{"formula": "PtCa₃O₆", "sg": "#148", "xc": "DFT-r2SCAN", "spontaneous magnetization [T]": 0.17, "DOS spin polarization at EF [%]": -100}
{"formula": "BiSnIr", "sg": "#216", "case": "193Ir Mössbauer spectrum", "xc": "DFT-r2SCAN", "Ir IS vs. Ir metal [mm/s]": -0.46, "electric quadrupole splitting at the iridium nucleus [mm/s]": 0.00}
{"formula": "BaC", "sg": "I41/amd", "xc": "DFT-r2SCAN", "largest site-resolved magnetic moment [μB]": 0.08, "spontaneous magnetization [T]": 0.13, "abs((N_↑ − N_↓)/(N_↑ + N_↓)) at EF [%]": 8}
{"formula": "Pt₂Ba₆Se", "sg": "#146", "xc": "DFT-r2SCAN", "Vzz(Se) [×10²¹ V/m²]": 0.01}
{"formula": "ordered Ge₀.₂₅Si₀.₇₅O₂", "sg": "#10", "xc": "DFT (LDA)", "calculated min. direct gap [eV]": 4.012}
{"formula": "YCuGa6", "sg": "P4/mmm", "xc": "DFT-r2SCAN", "ε″ (interband, 0.5 eV)": 128, "ε″ (interband, 0.75 eV)": 83, "ε″ (interband, 1 eV)": 47, "ε″ (interband, 1.25 eV)": 37, "ε″ (interband, 1.5 eV)": 29, "ε″ (interband, 2 eV)": 27}
{"formula": "In₂MgCu₂S₅", "sg": "#8", "xc": "DFT-r2SCAN", "remark": "signs depend on the cell's orientation", "piezoelectric polarisation per unit strain, e11 [C/m2]": -0.18, "piezoelectric polarisation per unit strain, e12 [C/m2]": 0.03, "piezoelectric polarisation per unit strain, e13 [C/m2]": 0.12, "piezoelectric polarisation per unit strain, e15 [C/m2]": 0.23, "piezoelectric polarisation per unit strain, e24 [C/m2]": -0.32, "piezoelectric polarisation per unit strain, e26 [C/m2]": 0.06}
{"formula": "Zr₃TeCl₇", "sg": "#156", "xc": "r2SCAN+rVV10", "electron occupation of the 4d subshell per zirconium atom": 2.7, "electron occupation of the 5s subshell per tellurium atom": 1.8, "centroid of the occupied Te 5s PDOS (E_VBM = 0) [eV]": -10.89, "electron occupation of the 5p subshell per tellurium atom": 4.3, "centroid of the occupied Te 5p PDOS (E_VBM = 0) [eV]": -2.24, "electron occupation of the 3p subshell per chlorine atom": 5.4}
{"formula": "ScEr₃K₄O₈", "sg": "#166", "case": "K-on-Er antisite defect", "xc": "r2SCAN with HSE06 band edges", "remark": "further charges may be stable; 4f levels left out", "double acceptor level (-/2-) above Ev [eV]": 1.72, "double acceptor level (-/2-) below Ec [eV]": 3.78}
{"formula": "AlPdLaGe₂", "sg": "#119", "xc": "DFT-r2SCAN", "mean Bader charge on lanthanum atoms [e]": 1.46, "mean Bader charge on palladium atoms [e]": -0.79, "mean Bader charge on aluminum atoms [e]": 1.64, "mean Bader charge on germanium atoms [e]": -1.15}
{"formula": "Pt2AlSi", "sg": "P4mm", "xc": "DFT-r2SCAN", "ΔHf [eV per atom]": -0.81}
{"formula": "Fe₆Ca₂SrAs₆", "sg": "#12", "xc": "DFT-r2SCAN", "N_4d(EF) of Sr in states/(eV·Sr atom)": 0.067, "N_3d(EF) of Ca in states/(eV·Ca atom)": 0.060, "N_3d(EF) of Fe in states/(eV·Fe atom)": 0.15, "N_4s(EF) of As in states/(eV·As atom)": 0.006, "N_4p(EF) of As in states/(eV·As atom)": 0.047}